Calculated properties

* AlBNAs in R3m: SCAN unit cell volume (hexagonal axes) 147.9 Å³, number of formula units Z 3
* Hf₆Al₄Na₂RbN₁₃ in P3̄m1, No. 164: r2SCAN+rVV10 unit cell volume 319.0 Å³, number of atoms in the cell 26
* Na3Er2PuS6 in C2/m: DFT-r2SCAN unit cell volume 544.8 Å³, number of formula units Z 2
* CuO in F-43m: rSCAN unit cell volume 89.59 Å³, number of formula units Z 4
* InPt₅Co₄ in P4/mmm, No. 123: DFT-HSE06 (remark: doubtful: the cell isn't fully relaxed) unit cell volume (Z = 1) 146.4 Å³, volume per atom 14.64 Å³
* Ru₁₅InY₁₆O₄₈ in P1̄, No. 2: DFT-r2SCAN unit cell volume 922.4 Å³, number of atoms in the cell 80
* Ir₄RuW₅ in P4/mmm, No. 123: DFT-r2SCAN unit cell volume 148.5 Å³, number of atoms in the cell 10, volume per atom 14.85 Å³
* Pd₄Y₃ in R3̄, No. 148: PET-OMAD-S (machine-learned potential) unit cell volume (hexagonal axes) 836.7 Å³, number of atoms in the cell 42, volume per atom 19.92 Å³
* Ga₁₆Co₃Y₄ in P4/mmm, No. 123: DFT-r2SCAN unit cell volume (23 atoms) 393.8 Å³
* W₂NbO₆ in P4₂/mnm, No. 136: DFT-PBEsol unit cell volume 201.9 Å³, number of formula units Z 2
* CuNi₄Y₂Ge₃ in P4̄m2, No. 115: DFT-r2SCAN unit cell volume (10 atoms) 155.3 Å³, volume per atom 15.53 Å³
* Fe₃Si₂ in R3̄m, No. 166: PET-OMat-S (machine-learned potential) unit cell volume (hexagonal axes) 376.1 Å³, number of formula units Z 6, volume per atom 12.54 Å³
* AgNa₂RbS₂ in Pnnm, No. 58: DFT-HSE06 unit cell volume 351.6 Å³, number of atoms in the cell 12
* A15 Mo₃Ge in Pm3̄n, No. 223: DFT-PBEsol unit cell volume (8 atoms) 117.9 Å³
* Ru₂MoSi in P4/mmm, No. 123: PET-MAD-S 1.6 (machine-learned potential) unit cell volume (4 atoms) 53.68 Å³, volume per atom 13.42 Å³
* NbK₂Cl₂Br₄ in C2/m, No. 12: DFT-PBEsol unit cell volume (18 atoms) 523.9 Å³
* Zr2NbSnS8 in P2/m: HSE06+D3(BJ) unit cell volume 246.8 Å³, number of atoms in the cell 12
* PbSiC3 in R-3m: r2SCAN+rVV10 unit cell volume (hexagonal axes) 462.4 Å³, number of atoms in the cell 30
* Hg₄S₃Se in Pm, No. 6: Stillinger-Weber (force field) unit cell volume 206.7 Å³, number of formula units Z 1
* Zr₃La in P4/mmm, No. 123: DFT-r2SCAN unit cell volume (4 atoms) 104.7 Å³
* GeTi₃O₈ in R3m, No. 160: MACE-MPA-0 (machine-learned potential) unit cell volume (hexagonal axes, Z = 3) 862.7 Å³, volume per atom 23.96 Å³
* Ni₃CrTiSi in R3m, No. 160: DFT-r2SCAN unit cell volume (hexagonal axes, 18 atoms) 217.6 Å³
* Pd₂SrGe₂ in I4/mmm, No. 139: DFT-r2SCAN unit cell volume (10 atoms) 199.1 Å³
* Hg2Pb3S4Se in I-4m2: DFT-r2SCAN unit cell volume (Z = 2) 645.7 Å³